* Ni2O(SO4) in C2/m: r2SCAN+U bulk/shear modulus ratio 2.15, longitudinal speed of sound 5.63 km/s, shear wave velocity 3.02 km/s, Debye velocity 3.37 km/s, T_Debye 437 K, minimal lattice thermal conductivity (k_min) 1.2 W/m-K
* C6H6LaNO8S in P-1: r2SCAN+rVV10 bulk/shear modulus ratio 2.22, longitudinal speed of sound 4.85 km/s, shear wave velocity 2.58 km/s, Debye velocity 2.88 km/s, T_Debye 390 K, minimal lattice thermal conductivity (k_min) 1.2 W/m-K
* Hf2MoO6 in P-1: r2SCAN+U bulk/shear modulus ratio 2.09, longitudinal speed of sound 6.58 km/s, shear wave velocity 3.56 km/s, Debye velocity 3.97 km/s, T_Debye 529 K, minimal lattice thermal conductivity (k_min) 1.5 W/m-K
* ScTiRh2 in P4/mmm, #123: r2SCAN (remark: metallic, and in good metals electrons carry most of the heat) bulk/shear modulus ratio 2.91, longitudinal speed of sound 5.55 km/s, shear wave velocity 2.70 km/s, Debye velocity 3.03 km/s, T_Debye 360 K, minimal lattice thermal conductivity (k_min) 0.97 W/m-K
* BaYGe4N7 in P63mc: r2SCAN bulk/shear modulus ratio 1.70, longitudinal speed of sound 6.95 km/s, shear wave velocity 3.99 km/s, Debye velocity 4.43 km/s, T_Debye 553 K, minimal lattice thermal conductivity (k_min) 1.5 W/m-K
* Sr(NO3)2 (strontium nitrate) in Pa-3, #205: r2SCAN bulk/shear modulus ratio 2.66, longitudinal speed of sound 4.31 km/s, shear wave velocity 2.16 km/s, Debye velocity 2.42 km/s, T_Debye 306 K, minimal lattice thermal conductivity (k_min) 0.87 W/m-K; vs measured: longitudinal speed of sound = 4.047 km/s (293 K, Hill average of single-crystal elastic constants), transverse speed of sound = 2.152 km/s (298 K, Hill average of single-crystal elastic constants), Debye temperature = 142 K (single crystal, from elastic constants, counted per formula unit not per atom)
* Ta2Cr3Si in R-3m, #166: r2SCAN (remark: metallic, and in good metals electrons carry most of the heat) bulk/shear modulus ratio 1.76, longitudinal speed of sound 6.35 km/s, shear wave velocity 3.61 km/s, Debye velocity 4.01 km/s, T_Debye 500 K, minimal lattice thermal conductivity (k_min) 1.3 W/m-K
* MnFeF4 in P21/c, #14: r2SCAN+U bulk/shear modulus ratio 3.23, longitudinal speed of sound 5.91 km/s, shear wave velocity 2.77 km/s, Debye velocity 3.12 km/s, T_Debye 397 K, minimal lattice thermal conductivity (k_min) 1.2 W/m-K